First-principles data

Within r2SCAN, ordered Ba0.3Sr0.6Ca0.1 (P21/m, #11) is found to have a hull distance of 0.0 meV/atom, a cohesion energy of 1.93 eV per atom, a DOS(EF) of 0.46 per eV per atom, a γ_band of 1.08 mJ/(mol K²) and a density of 2.81 g/cm^3.
NdIrSi (P213, #198) was studied in r2SCAN (remark: 4f levels left out), where its hull distance equals 0.0 meV/atom, its DOS(EF) equals 0.26 per eV per atom, its γ_band equals 1.86 mJ/(mol K²), its density equals 9.54 g/cm^3 and its formation energy E_f calculated with spin–orbit coupling (SOC) equals -1.060 eV per atom.
Sc4ON (Imma) was studied in r2SCAN, where its hull distance equals 85 meV/atom, its cohesion energy equals 5.72 eV per atom, its DOS(EF) equals 0.68 per eV per atom, its γ_band equals 9.60 mJ/(mol K²) and its density equals 3.71 g/cm^3.
Ba3YPd2O9 (P-3m1) was studied in r2SCAN, where its hull distance equals 58 meV/atom, its cohesion energy equals 5.03 eV per atom, its DOS(EF) equals 0.55 per eV per atom, its γ_band equals 19.5 mJ/(mol K²) and its density equals 6.76 g/cm^3.
Ag3Zn2Ga3 (P-1) was studied in r2SCAN, where its hull distance equals 85 meV/atom, its cohesion energy equals 2.45 eV per atom, its DOS(EF) equals 0.28 per eV per atom, its γ_band equals 5.28 mJ/(mol K²) and its density equals 8.26 g/cm^3.
SrYSn6 (P4/mmm, #123) was studied in r2SCAN, where its hull distance equals 72 meV/atom, its cohesion energy equals 3.58 eV per atom, its DOS(EF) equals 0.40 per eV per atom, its γ_band equals 7.60 mJ/(mol K²), its density equals 6.82 g/cm^3 and its formation energy E_f calculated with spin–orbit coupling (SOC) equals -0.395 eV per atom.
Within r2SCAN, Sc4SiTe3 (I4/mmm, #139) is found to have a hull distance of 55 meV/atom, a cohesion energy of 4.64 eV per atom, a DOS(EF) of 0.47 per eV per atom, a γ_band of 8.88 mJ/(mol K²), a density of 5.02 g/cm^3 and a formation energy E_f calculated with spin–orbit coupling (SOC) of -1.179 eV per atom.
Within r2SCAN, Sc2Ga3Si2 (C2/m, #12) is found to have a hull distance of 47 meV/atom, a cohesion energy of 4.20 eV per atom, a DOS(EF) of 0.27 per eV per atom, a γ_band of 4.48 mJ/(mol K²) and a density of 4.96 g/cm^3.
SrAlSi2 (P-3m1, #164) was studied in r2SCAN, where its hull distance equals 14 meV/atom, its cohesion energy equals 4.05 eV per atom, its DOS(EF) equals 0.16 per eV per atom, its γ_band equals 1.56 mJ/(mol K²) and its density equals 3.10 g/cm^3.
Within r2SCAN+rVV10, Ba2AuI (R3m, #160) is found to have a hull distance of 12 meV/atom, a cohesion energy of 3.63 eV per atom, a DOS(EF) of 0.17 per eV per atom, a γ_band of 1.60 mJ/(mol K²), a density of 6.05 g/cm^3 and a formation energy E_f calculated with spin–orbit coupling (SOC) of -1.194 eV per atom.
Ti5MnRu6 (Immm) was studied in r2SCAN, where its hull distance equals 4 meV/atom, its cohesion energy equals 6.08 eV per atom, its DOS(EF) equals 0.52 per eV per atom, its γ_band equals 14.6 mJ/(mol K²) and its density equals 8.72 g/cm^3.
PrMgSn (I4/mmm, #139) was studied in r2SCAN (remark: 4f levels left out), where its hull distance equals 0.0 meV/atom, its DOS(EF) equals 0.42 per eV per atom, its γ_band equals 3.00 mJ/(mol K²), its density equals 5.63 g/cm^3 and its formation energy E_f calculated with spin–orbit coupling (SOC) equals -0.701 eV per atom.